DFT results

With HSE06, we obtain for Zr₂VC₂N (space group #164) a density of electronic states g(E) within roughly 0.2 eV on either side of the Fermi level of 0.165 states/eV per atom.

With LDA, we obtain for MnB (space group Cmcm) (+3% biaxial strain in the (001) plane) a density of electronic states g(E) within roughly 0.2 eV on either side of the Fermi level of 0.770 states/eV per atom, a Fermi-surface average of v_F of 2.439 10⁵ m/s, an electron spin polarization in an energy window around E_F of 23.76 % and a maximum local spin moment of 1.611 μB.

Calculations on NbFeIr2 (space group P4/mmm) with mTASK yield a density of electronic states g(E) within roughly 0.2 eV on either side of the Fermi level of 0.556 states/eV per atom, a Fermi-surface average of v_F of 4.794 10⁵ m/s, an electron spin polarization in an energy window around E_F of -40.59 % and a maximum local spin moment of 2.920 μB.

With LDA, we obtain for Ti₂As(001) surface (space group #139) (14.1-Å-thick slab) a density of electronic states g(E) within roughly 0.2 eV on either side of the Fermi level of 1.050 states/eV per atom.

Calculations on CaAu₂In₂(100) surface (space group #139) (4.3-Å-thick slab) with HSE06 yield a density of electronic states g(E) within roughly 0.2 eV on either side of the Fermi level of 0.517 states/eV per atom.

Calculations on the (101) surface of Mn2FeB2 (space group P4/mbm) (7.7 Å film) with BEEF-vdW yield a density of electronic states g(E) within roughly 0.2 eV on either side of the Fermi level of 0.766 states/eV per atom, an electron spin polarization in an energy window around E_F of 20.01 % and a maximum local spin moment of 3.146 μB.

With PBEsol, we obtain for Cr₆Ni₃Pt (space group #38) (at 8 GPa) a density of electronic states g(E) within roughly 0.2 eV on either side of the Fermi level of 1.211 states/eV per atom.

Calculations on L12 Au3Ni (space group Pm-3m) with PBEsol (remark: doubtful) yield a density of electronic states g(E) within roughly 0.2 eV on either side of the Fermi level of 0.698 states/eV per atom and a Fermi-surface average of v_F of 4.694 10⁵ m/s.